Simulation summary

Calculations on C in place of Si at the interface of CoSi2(111) on Si(111), type A (1.95×10¹⁴ per cm²) with r2SCAN (remark: another sort of site lies lower; a lone dopant may differ; an idealized interface; this method failed its lab check) yield a dopant-induced shift of the electron Schottky barrier of -0.01 eV.